| formula | symmetry | method | electric field gradient Vzz at Sr [×10²¹ V/m²] | asymmetry parameter η of the Sr EFG tensor | Sr quadrupolar coupling constant CQ (absolute value) [MHz] | highest Sr NQR frequency [MHz] | electric field gradient Vzz at Mn [×10²¹ V/m²] | asymmetry parameter η of the Mn EFG tensor |
|---|---|---|---|---|---|---|---|---|
| Mn₃SrI₈ | R-3m, No. 166 | r2SCAN+U+rVV10 | 0.96 | 0.00 | 7.11 | 1.18 | -0.84 | 0.57 |